Calculated properties

Task: estimate the r2SCAN+rVV10 with independent particles and HSE06's gap, at long wavelengths result for ordered LiMg2In0.5Ga1.5AlTe5 (P2) (gap: HSE06, wavelength: 589, thickness: 500).
Answer: index of refraction n(λ → ∞) at the independent-particle level 2.69 and independent-particle birefringence Δn in the long-wavelength limit 0.154

Q: What does r2SCAN meta-GGA give for Zr3Al5 (Cmcm)?
A: The interband contribution to ε2 at 0.5 eV is 55, the interband contribution to ε2 at 0.75 eV is 42, the interband contribution to ε2 at 1 eV is 32, the interband contribution to ε2 at 1.25 eV is 25, the interband contribution to ε2 at 1.5 eV is 22 and the interband contribution to ε2 at 2 eV is 18.

Q: What does r2SCAN+rVV10 with HSE06 band edges give for N(O) in α-PtO2 (P63mc) (site 2b at 1/3 2/3 0.39)?
A: The number of unpaired electrons per defect of charge +1 is 0.00, the number of unpaired electrons per defect of charge 0 is 1 and the number of unpaired electrons per defect of charge -1 is 0.00.

Q: What does r2SCAN+rVV10 give for K3Sc3PaS8 (R-3m)?
A: The magnitude of the Sc quadrupole coupling constant is 2.66 MHz and the highest nuclear quadrupole resonance frequency of scandium is 0.556 MHz.

Q: What does r2SCAN+rVV10 give for SbNOF6 (R3)?
A: The calculated min. direct gap is 2.83 eV.

Task: estimate the r2SCAN meta-GGA result for SrCuPuS3 (Cmcm).
Answer: normalized first moment of the occupied S 3p projected density of states about the VBM -3.67 eV

Q: What does r2SCAN+rVV10 give for the (10-1) surface of Ca2Sb2S5 (P21/c) (ending in Sb2S over S)?
A: The surface energy γ is 0.63 J/m².

Q: What does DFT (PBEsol) give for VCo3B2 (P6/mmm)?
A: The enthalpy of formation is -0.29 eV/atom.

Q: What does DFT (PBEsol) give for CaFe4Al8 (I4/mmm)?
A: The electron-phonon coupling strength in the minority spin channel is 0.58 and the minority-spin transport electron-phonon coupling constant is 0.53.

Q: What does r2SCAN meta-GGA give for Nb2PtBe2 (P4/mbm)?
A: The interband contribution to ε2 at 3 eV is 17 and the interband contribution to ε2 at 5 eV is 11.

Q: What does DFT (PBEsol) give for Nb2Mo5 (C2/m) (-3% biaxial strain in the (001) plane)?
A: The N(E) within ~0.2 eV of EF is 0.528 states/eV per atom, the E_strain is 42.37 meV per atom and the mean in-plane normal stress in the tension-positive convention is -14.76 GPa.

Task: estimate the r2SCAN meta-GGA result for Ag8Zn3Ga2 (C2/m).
Answer: electric field gradient (EFG) Vzz at gallium nuclei 3.72 ×10²¹ V/m², gallium electric field gradient (EFG) asymmetry parameter 0.88, magnitude of the Ga quadrupole coupling constant 15.4 MHz and highest nuclear quadrupole resonance frequency of gallium 8.62 MHz

Task: estimate the PET-OMat-S+D3(BJ) (machine-learned potential) result for CdGePBi (I212121).
Answer: lowest optical-branch frequency at the BZ center (negative for an imaginary mode) 25.09 cm-1

Task: estimate the r2SCAN+SOC result for Al2GeSe (I-42d).
Answer: a-axis Seebeck coefficient αa (undoped, T = 900 K) -306 μV/K and Seebeck tensor component Scc at 900 K without doping -284 μV/K

Task: estimate the MACE-MPA-0+D3(BJ) (machine-learned potential) result for CaMgP2Te6 (R3).
Answer: enthalpy of formation -0.41 eV/atom

Q: What does r2SCAN with HSE06 band edges give for Sb(i) in SbO2F (Cc) (remark: further charges may be stable)?
A: The zero-phonon energy for electron capture at a centre of charge +4 is 2.15 eV, the lattice relaxation energy for electron capture by the +4 charge state is 0.80 eV, the average phonon energy for electron capture in charge state +4 is 46 meV, the Huang–Rhys factor (lower bound) for electron capture in the +4 charge state is 17.4, the classical CC-diagram barrier to nonradiative electron trapping by a defect of charge +4 is 0.56 eV and the PL peak position for radiative electron capture by the +4 charge state is 1.34 eV.